r²SCAN predicts that Ag2F12Hf3O [R-3m] has a volume of 12.5 Å³ per atom. PET-OMat-S (machine-learned potential) predicts that Ag2CoCuSn4 [P3m1] has a lowest zone-centre optic mode frequency (negative when imaginary) of 50.26 cm⁻¹. r²SCAN predicts that Cu2LaSi2 [I4/mmm] has a SC transition temperature (mu star = 0.10) of 0.00 K and a SC transition temperature (mu star = 0.16) of 0.00 K. r²SCAN+rVV10 predicts that C12H16O3 [P2_1] has an E_hull of 151 meV/atom, a cohesive energy (E_coh) of 4.73 eV/atom and a density ρ of 1.36 g/cm³. r²SCAN gives CdF9Hg2K3 [P-3m1] a Vzz(Cd) of -2.92 ×10²¹ V/m² and a (Vxx − Vyy)/Vzz at the Cd site of 0.00. PBEsol+DMFT predicts that a neutral Ni vacancy (4-fold site) in CuNi5Te8 [I-4m2] (28-atom cell) has a max. long-lived d moment (PM state) of 0.111 Bohr magnetons and a largest instantaneous d-shell magnetic moment of 1.018 Bohr magnetons. r²SCAN gives Li3LaPt2 [P6/mmm] a total magnetic moment per atom of 0.00 μ_B/atom. r²SCAN predicts that Ti2NbPd [P4/mmm] has an enthalpy of formation of -0.32 eV/atom. r²SCAN gives sodalite-type Al6Ca4O12S [I-43m] a Fröhlich coupling constant α for electrons of 2.79, a polaron binding energy E_pol (electron) of 143 meV, a polaron effective mass m*p (electron) of 0.79 mₑ, a hole Fröhlich coupling constant of 24.1 and an average longitudinal optical (LO) phonon energy of 49 meV. r²SCAN predicts that IrPdTi2 [Fm-3m] has a volume of 15.2 Å³ per atom. LDA (VWN) gives Ge2Sc [Cmcm] (+2.4% strain applied along the [001] axis) an electronic density of states near the Fermi level (within about 0.2 eV) of 0.407 states/eV per atom. r²SCAN+rVV10 gives the (20-1) Pt2Se6Sn surface [C2/m] (top layer Se, then 2 Se) a cleavage energy Ecl of 22.3 meV Å⁻² and a half the trace of the surface stress tensor (tensile positive) of 0.2 N/m. r²SCAN+rVV10 predicts that OTeTl4 [P2_1/m] has a Vzz(O) of -0.58 ×10²¹ V/m², a (Vxx − Vyy)/Vzz at the O site of 0.87, an unsigned quadrupole coupling constant (QCC) of O of 0.356 MHz, a max. NQR freq. (O) of 0.096 MHz, a Vzz(Te) of -6.06 ×10²¹ V/m² and a (Vxx − Vyy)/Vzz at the Te site of 0.57. r²SCAN shifted to the HSE06 gap predicts that F6SeSr [Fm-3m] has a static index of refraction (electronic only) of 1.50, an optical permittivity ε_opt of 2.26, a refractive index n (λ = 589 nm) of 1.53, an Abbe coefficient of 31, an energy at which direct absorption first reaches 1 per micrometre of 5.94 eV and a calculated energy difference ΔE (absorption onset minus band gap) of 0.00 eV. r²SCAN predicts that Ba3Ca2Mg7 [R-3m] has an energy width ΔE of the hyperbolic window of 0.00 eV and an average imaginary part of the interband relative permittivity (800–2500 nm) of 37. r²SCAN gives GaGePt6Sr2 [C2/m] a plasma energy ħω_p of 3.18 eV, a square root of the mean-square Fermi velocity of 5.22 ×10⁵ m/s, a bulk resistivity × electron mean free path of 27.9 ×10⁻¹⁶ Ω m², a smallest principal plasma frequency of 2.38 eV, a max. plasma freq. of 3.65 eV and a resistivity scaling figure of merit ρλ for the best axis of 23.0 ×10⁻¹⁶ Ω m². r²SCAN+U predicts that AlCuF6Ni [P-31c] has an enthalpy of formation of -2.67 eV/atom. r²SCAN predicts that As2AuIn [P2/m] has an ε2 at 0.5 eV excluding the intraband (Drude) term of 49, an ε2 at 0.75 eV excluding the intraband (Drude) term of 50, an ε2 at 1 eV excluding the intraband (Drude) term of 42, an ε2 at 1.25 eV excluding the intraband (Drude) term of 34, an ε2 at 1.5 eV excluding the intraband (Drude) term of 27 and an ε2 at 2 eV excluding the intraband (Drude) term of 25. HSE predicts that Mg6O8Ti [Fm-3m] (temperature: 300) has a κL along the highest-κL direction (BTE, HSE06, 300 K) of 11.47 W/(m K), a HSE06-BTE average κ_lat at 300 K with no isotope scattering of 11.67 W/(m K), a Γ_4ph/Γ_total of heat-carrying modes (300 K, BTE, HSE06) of 4.4 %, a MFP below which phonons contribute 50% of κ_lat at 300 K (HSE06, BTE) of 41.2 nm, an aa component of the lattice thermal conductivity tensor at 300 K (phonon Boltzmann equation, DFT-HSE06) of 11.47 W/(m K) and a bb component of the lattice thermal conductivity tensor at 300 K (BTE with HSE06 force constants) of 11.47 W/(m K). r²SCAN predicts that IrPt7Si2 [Pmm2] has a density ρ of 17.45 g/cm³, an E_hull (compound itself excluded from the hull) of 89 meV/atom, a cohesive energy (E_coh) of 6.00 eV/atom and a density of states at the Fermi level of 0.56 per eV per atom. GGA-PBEsol predicts that MnSiSr [P4/nmm] has an orbital moment of the most magnetic element of 0.028 Bohr magnetons, a Voigt-Reuss-Hill Poisson ratio ν_VRH of 0.211, a polycrystalline longitudinal sound velocity of 4.035 km s⁻¹, a transverse sound velocity vt of the polycrystalline aggregate of 2.442 km s⁻¹ and a Debye temperature ΘD from the average sound velocity of 281.8 K. Stillinger-Weber (force field) predicts that Hg3Se2Te [P3m1] (fixed Cd3Se2Te cell) (remark: without LO-TO splitting) has a highest optical phonon frequency at Γ of 213 cm⁻¹. r²SCAN shifted to the HSE06 gap gives double perovskite LiO6ReSr2 [Fm-3m] an energy at which direct absorption first reaches 10 per micrometre of 3.82 eV, a direct absorption coefficient at 589 nm of 0.00 per μm and an ideal solar cell efficiency η (thickness L = 0.5 μm, direct absorption) of 1.7 %. GGA-PBEsol predicts that As2BiMg4O12Sb [Amm2] has a volume of 13.0 Å³ per atom. r²SCAN gives BaCCuF2O3 [P6_3/m] an E_hull of 8 meV/atom, a cohesive energy (E_coh) of 5.29 eV/atom and a density ρ of 5.01 g/cm³. r²SCAN predicts that GeSeTh [I4/mmm] has a Vzz(Th) of 3.54 ×10²¹ V/m², a (Vxx − Vyy)/Vzz at the Th site of 0.00, an unsigned quadrupole coupling constant (QCC) of Th of 266 MHz, a max. NQR freq. (Th) of 79.8 MHz, a Vzz(Ge) of -20.9 ×10²¹ V/m² and a (Vxx − Vyy)/Vzz at the Ge site of 0.60. r²SCAN predicts that AgBa4O12Sb3 [Im-3m] has an electron DOS effective mass of 0.26 mₑ, an effective conduction band density of states (300 K) of 3.4e+18 cm^-3, a gap to the next-higher conduction band of 3.73 eV, a hole eff. mass of 1.5 mₑ, a hole density-of-states effective mass of 2.3 mₑ and an effective valence band density of states (300 K) of 8.6e+19 cm^-3. r²SCAN gives AgPtRh [P4/nmm] a lightness (L*) of 89, an a* (CIELAB colour) of -3, a yellowness (b*) of 5 and a chroma in the CIE L*a*b* colour space of 6. r²SCAN with HSE06 band edges predicts that N_O in Li8O6Pb [R-3] (remark: further charges may be stable) has a zero-phonon line (ZPL) for hole capture at q = -1 of 2.50 eV, a Franck–Condon relaxation energy on hole trapping by the -1 charge state of 1.05 eV, an average vibrational quantum for hole capture by a center of charge -1 of 66 meV, a Huang–Rhys factor (lower bound) for hole capture in the -1 charge state of 15.9, a classical energy barrier for hole capture by multiphonon emission at charge -1 of 0.50 eV and a free-to-bound emission peak (radiative hole capture, initial q = -1) of 1.45 eV. r²SCAN gives As2Cs3KO5 [Cm] a VB1–VB2 splitting of 0.73 eV. r²SCAN gives MgO9Sb2Sr3 [P-3m1] a m* of holes parallel to the (001) plane of 1.8 mₑ and a m*h,∥c of 2.1 mₑ. PBE0 predicts that interstitial H next to interstitial H in alpha-quartz GeO2 [P3121] has a binding energy (> 0 is attractive) for H_i^{+} + H_i^{+} ⇌ (H_i-H_i)^{2+} of -0.61 eV.